DFT results

r²SCAN gives a Cl dopant on a Se site complexed with a Cl dopant on a Se site in ZnSe (zinc selenide) a binding energy (positive if they attract) (Cl_Se(+1) + Cl_Se(+1) → Cl_Se–Cl_Se(+2)) of -0.36 eV.
PBE0 predicts that a P dopant on a Si site complexed with a P dopant on a Si site in zircon-type ZrSiO$_4$ (remark: some electrons of P_Si–P_Si(-4) may be the host's own; P_Si–P_Si(-4) may not be converged; some electrons of P_Si(-3) may be the host's own) has a binding energy (positive if they attract) (P_Si(-3) + P_Si(-1) → P_Si–P_Si(-4)) of -0.02 eV.
HSE06 predicts that a Nb dopant on a W site complexed with a H interstitial defect in 2H-tungsten diselenide has a binding energy (positive if they attract) (Fermi level at the valence band's top) of 0.67 eV, a binding energy (positive if they attract) (Fermi level at mid-gap) of 0.67 eV, a binding energy (positive if they attract) (Fermi level at the conduction band's bottom) of 0.39 eV and a binding energy (positive if they attract) (between neutral defects) of 1.84 eV.
HSE06 gives a N dopant on an O site complexed with a Zn dopant on an In site in bixbyite indium oxide (remark: N_O(+5) may not be converged; the host may rearrange around Zn_In(+1)) a binding energy (positive if they attract) (Fermi level at the host's own trapped hole's level) of 2.16 eV.
PBE0 gives a Be dopant on a Ga site complexed with a Zn dopant on a Ga site in monoclinic gallium oxide a binding energy (positive if they attract) (Be_Ga(0) + Zn_Ga(0) → Be_Ga–Zn_Ga(0)) of 0.73 eV, a binding energy (positive if they attract) (Be_Ga(0) + Zn_Ga(-1) → Be_Ga–Zn_Ga(-1)) of 0.30 eV and a binding energy (positive if they attract) (Be_Ga(-1) + Zn_Ga(-1) → Be_Ga–Zn_Ga(-2)) of -0.33 eV.
HSE06 predicts that a Be dopant on a B site complexed with a H interstitial defect in zinc-blende boron nitride has a binding energy (positive if they attract) (Fermi level at the valence band's top) of 1.79 eV, a binding energy (positive if they attract) (Fermi level at mid-gap) of 1.79 eV, a binding energy (positive if they attract) (Fermi level at the conduction band's bottom) of -0.30 eV and a binding energy (positive if they attract) (between neutral defects) of 5.72 eV.
r²SCAN gives a La dopant on a Zr site complexed with a Sr dopant on a Zr site in monoclinic zirconia (space group P2$_1$/c, #14) (remark: the host may rearrange around La_Zr–Sr_Zr(-1); the host may rearrange around Sr_Zr(0)) a binding energy (positive if they attract) (La_Zr(-1) + Sr_Zr(0) → La_Zr–Sr_Zr(-1)) of 0.76 eV.
HSE06 gives antisite Ga on the Zn sublattice complexed with a Zn vacancy in InGaZnO$_4$ (IGZO) (space group P2/m, #10) (ordered alloy) (remark: the host may rearrange around Ga_Zn–v_Zn(+2); a lower state of Ga_Zn–v_Zn(+2) may be missing; the host may rearrange around v_Zn(+1); a lower state of v_Zn(+1) may be missing) a binding energy (positive if they attract) (Fermi level at the valence band's top) of 0.12 eV.
HSE06 gives an Al dopant on a Ti site complexed with a Nb dopant on a Ti site in anatase (titanium dioxide) (remark: the host may rearrange around Al_Ti–Nb_Ti(+2); the host may rearrange around Al_Ti(+1)) a binding energy (positive if they attract) (Al_Ti(+1) + Nb_Ti(+1) → Al_Ti–Nb_Ti(+2)) of 0.02 eV.
HSE06 predicts that a Nb dopant on a Hf site complexed with a N interstitial defect in monoclinic hafnium oxide (remark: Nb_Hf–N_i can rearrange into a lower defect; N_i(-3) can rearrange into a lower defect; the host may rearrange around N_i(-3); N_i can rearrange into a lower defect) has a binding energy (positive if they attract) (Nb_Hf(-1) + N_i(-3) → Nb_Hf–N_i(-4)) of -0.17 eV.
HSE06 gives substitutional B complexed with substitutional B in Ge (germanium) a binding energy (positive if they attract) (B_Ge(-1) + B_Ge(-1) → B_Ge–B_Ge(-2)) of -0.73 eV.
PBE0 predicts that an O self-interstitial complexed with an O self-interstitial in alpha-quartz silica (remark: O_i–O_i(-3) is lower with its parts further apart; O_i–O_i(-3) may not be converged) has a binding energy (positive if they attract) (O_i(-2) + O_i(-1) → O_i–O_i(-3)) of -1.73 eV.
r²SCAN gives an As dopant on a Si site complexed with a N dopant on a C site in 4H-silicon carbide a binding energy (positive if they attract) (As_Si(+1) + N_C(+1) → As_Si–N_C(+2)) of -1.04 eV.
r²SCAN predicts that an Al dopant on a Hf site complexed with a Sc dopant on a Hf site in HfZrO$_4$ (HZO) (space group Pc, #7) (ordered alloy) has a binding energy (positive if they attract) (Al_Hf(-1) + Sc_Hf(-1) → Al_Hf–Sc_Hf(-2)) of -0.09 eV.
r²SCAN predicts that a Cu dopant on a Ga site complexed with a Si dopant on a Ga site in GaAs (gallium arsenide) has a binding energy (positive if they attract) (Cu_Ga(-1) + Si_Ga(+1) → Cu_Ga–Si_Ga(0)) of 0.39 eV and a binding energy (positive if they attract) (Cu_Ga(-2) + Si_Ga(+1) → Cu_Ga–Si_Ga(-1)) of 0.59 eV.
PBE0 predicts that an O dopant on a N site complexed with a N self-interstitial in AlN (aluminum nitride) (remark: O_N–N_i(+3) is lower with its parts further apart; the host may rearrange around O_N–N_i(+3)) has a binding energy (positive if they attract) (O_N(+1) + N_i(+2) → O_N–N_i(+3)) of -1.58 eV.